We ran DFT-r2SCAN on TlInF6 in P-31c and found that its Tl 6s electron count per atom (filled states) is 0.6, its Tl 6s-band center vs. VBM (occupied states) is -4.40 eV, its Tl 6p electron count per atom (filled states) is 0.5, its Tl 6p-band center vs. VBM (occupied states) is -2.15 eV, its In 5s electron count per atom (filled states) is 0.4 and its In 5s-band center vs. VBM (occupied states) is -3.88 eV.

We ran r2SCAN+rVV10 on C10H12Br4Cl2CuN2O in P-1 and found that its N 2p electron count per atom (filled states) is 3.2, its N 2p-band center vs. VBM (occupied states) is -7.23 eV, its H 1s electron count per atom (filled states) is 0.6, its H 1s-band center vs. VBM (occupied states) is -6.77 eV, its Cu 3d electron count per atom (filled states) is 9.4 and its Cu 3d-band center vs. VBM (occupied states) is -1.88 eV.

We ran r2SCAN+rVV10 on triclinic MgS2O6·6H2O in P-1 and found that its H 1s electron count per atom (filled states) is 0.3, its H 1s-band center vs. VBM (occupied states) is -6.41 eV, its S 3p electron count per atom (filled states) is 1.8, its S 3p-band center vs. VBM (occupied states) is -6.23 eV, its O 2p electron count per atom (filled states) is 5.0 and its O 2p-band center vs. VBM (occupied states) is -2.88 eV.

When YNi4In8 in I4/mmm is calculated with DFT-r2SCAN, the Y 4d electron count per atom (filled states) is 2.3, the barycentre of the filled part of the Y 4d band referenced to the Fermi energy is -2.39 eV, the Ni 3d electron count per atom (filled states) is 9.0, the barycentre of the filled part of the Ni 3d band referenced to the Fermi energy is -1.71 eV, the In 5s electron count per atom (filled states) is 1.0 and the barycentre of the filled part of the In 5s band referenced to the Fermi energy is -6.35 eV.

We ran DFT-r2SCAN on triclinic BiF12Na6 in P-1 and found that its Bi 6s electron count per atom (filled states) is 0.9, its Bi 6s-band center vs. VBM (occupied states) is -9.81 eV, its Bi 6p electron count per atom (filled states) is 0.8, its Bi 6p-band center vs. VBM (occupied states) is -5.36 eV, its F 2p electron count per atom (filled states) is 5.6 and its F 2p-band center vs. VBM (occupied states) is -2.20 eV.

We ran DFT-r2SCAN on hexagonal Cu2In3La3Pd in P-62m and found that its La 5d electron count per atom (filled states) is 2.2, its barycentre of the filled part of the La 5d band referenced to the Fermi energy is -2.03 eV, its La 4f electron count per atom (filled states) is 0.2, its barycentre of the filled part of the La 4f band referenced to the Fermi energy is -1.42 eV, its Pd 4d electron count per atom (filled states) is 9.2 and its barycentre of the filled part of the Pd 4d band referenced to the Fermi energy is -3.14 eV.

When Ag2V3TeS6 in Amm2 is calculated with DFT-r2SCAN, the Ag 4d electron count per atom (filled states) is 9.8, the barycentre of the filled part of the Ag 4d band referenced to the Fermi energy is -3.99 eV, the V 3d electron count per atom (filled states) is 3.9, the barycentre of the filled part of the V 3d band referenced to the Fermi energy is -2.40 eV, the Te 5s electron count per atom (filled states) is 1.9 and the barycentre of the filled part of the Te 5s band referenced to the Fermi energy is -11.05 eV.

We ran DFT-r2SCAN on Pd2ZnSi in Cmcm and found that its Pd 4d electron count per atom (filled states) is 9.4, its barycentre of the filled part of the Pd 4d band referenced to the Fermi energy is -4.01 eV, its Zn 3d electron count per atom (filled states) is 10, its barycentre of the filled part of the Zn 3d band referenced to the Fermi energy is -7.70 eV, its Si 3p electron count per atom (filled states) is 2.9 and its barycentre of the filled part of the Si 3p band referenced to the Fermi energy is -4.76 eV.

We ran DFT-r2SCAN on Ba2InGaO5 in Imma and found that its Ba 5p electron count per atom (filled states) is 5.9, its Ba 5p-band center vs. VBM (occupied states) is -11.01 eV, its In 5s electron count per atom (filled states) is 0.6, its In 5s-band center vs. VBM (occupied states) is -5.23 eV, its In 5p electron count per atom (filled states) is 0.8 and its In 5p-band center vs. VBM (occupied states) is -3.21 eV.

We ran r2SCAN+rVV10 on monoclinic AsLa6Sb3Se2 in C2/m and found that its La 5d electron count per atom (filled states) is 2.0, its La 4f electron count per atom (filled states) is 0.2, its barycentre of the filled part of the La 4f band referenced to the Fermi energy is -2.04 eV, its Sb 5s electron count per atom (filled states) is 1.5, its barycentre of the filled part of the Sb 5s band referenced to the Fermi energy is -9.08 eV and its Sb 5p electron count per atom (filled states) is 3.7.

We ran DFT-r2SCAN on rhombohedral Au2NNi6S in R-3m and found that its Ni 3d electron count per atom (filled states) is 8.8, its barycentre of the filled part of the Ni 3d band referenced to the Fermi energy is -1.59 eV, its Au 5d electron count per atom (filled states) is 9.8, its barycentre of the filled part of the Au 5d band referenced to the Fermi energy is -4.12 eV, its N 2p electron count per atom (filled states) is 4.3 and its barycentre of the filled part of the N 2p band referenced to the Fermi energy is -6.75 eV.

We ran r2SCAN+rVV10 on triclinic C17H15ClCuN2O2 in P-1 and found that its N 2p electron count per atom (filled states) is 3.3, its N 2p-band center vs. VBM (occupied states) is -5.34 eV, its H 1s electron count per atom (filled states) is 0.6, its H 1s-band center vs. VBM (occupied states) is -6.05 eV, its Cu 3d electron count per atom (filled states) is 9.2 and its Cu 3d-band center vs. VBM (occupied states) is -2.42 eV.

We ran DFT-r2SCAN on orthorhombic GdGePt in Pnma and found that its Gd 5d electron count per atom (filled states) is 2.1, its barycentre of the filled part of the Gd 5d band referenced to the Fermi energy is -2.89 eV, its Gd 4f electron count per atom (filled states) is 7.1, its barycentre of the filled part of the Gd 4f band referenced to the Fermi energy is -5.22 eV, its Pt 5d electron count per atom (filled states) is 8.9 and its barycentre of the filled part of the Pt 5d band referenced to the Fermi energy is -3.65 eV.

When trigonal EuH6LaNa in P3 is calculated with DFT-r2SCAN, the La 5d electron count per atom (filled states) is 1.9, the La 5d-band center vs. VBM (occupied states) is -4.04 eV, the La 4f electron count per atom (filled states) is 0.2, the La 4f-band center vs. VBM (occupied states) is -3.63 eV, the Eu 5d electron count per atom (filled states) is 1.5 and the Eu 5d-band center vs. VBM (occupied states) is -3.88 eV.

When orthorhombic LiRb3Si4 in Pnma is calculated with DFT-r2SCAN, the Rb 4p electron count per atom (filled states) is 6.0, the Rb 4p-band center vs. VBM (occupied states) is -12.02 eV, the Si 3p electron count per atom (filled states) is 3.1 and the Si 3p-band center vs. VBM (occupied states) is -1.80 eV.

When hexagonal O2RbSc in P63/mmc is calculated with DFT-r2SCAN, the Rb 4p electron count per atom (filled states) is 5.9, the Rb 4p-band center vs. VBM (occupied states) is -10.14 eV, the Sc 3d electron count per atom (filled states) is 1.2, the Sc 3d-band center vs. VBM (occupied states) is -1.80 eV, the O 2p electron count per atom (filled states) is 5.1 and the O 2p-band center vs. VBM (occupied states) is -1.34 eV.